When monoclinic WZr2Se7 [P2_1/m, monoclinic] is calculated with r²SCAN+rVV10, the mean atomic volume is 22.2 Å3/atom.
When triclinic C30H16Cl2CuN4O4 [P-1, triclinic] is calculated with r²SCAN+rVV10, the magnetization M is 0.02 Bohr magnetons per atom.
When V5FeIr4 [P4/mmm] is calculated with r²SCAN, the R(450 nm) is 61 %, the R(550 nm) is 58 %, the R(633 nm) is 58 % and the R(650 nm) is 58 %.
When YAg2Ga2 [I4/mmm] is calculated with r²SCAN, the imaginary part of the dielectric constant due to interband transitions at 3 eV is 8.0 and the imaginary part of the dielectric constant due to interband transitions at 5 eV is 11.
When YCo2Si2 [I4/mmm] is calculated with r²SCAN, the blueshift of the highest-frequency Raman-active mode under 1% linear compression is 27.1 cm^-1.
We ran r²SCAN+U on triclinic FeCaF6 [P-1, triclinic] and found that its magnetic moment at the Fe site is 3.29 Bohr magnetons.
When orthorhombic Ca5Si2As6 [Pbam, orthorhombic] is calculated with r²SCAN shifted to the HSE06 gap, the computed energy difference ΔE (absorption onset minus band gap) is 0.45 eV, the photon energy at which the direct absorption coefficient reaches 10 μm⁻¹ is 2.28 eV, the α at 589 nm (direct transitions only) is 6.7 per μm and the ideal solar cell efficiency for a 0.5 μm thick absorber with direct absorption only is 17.2 %.
We ran r²SCAN+rVV10 on Ia-3 Ho2O3(110) on R-3c LaAlO3(11-20) and found that its work of separation W_sep is 2.42 J m⁻², its shortest film–substrate distance is 1.87 Å and its interface dipole barrier is -1.30 eV.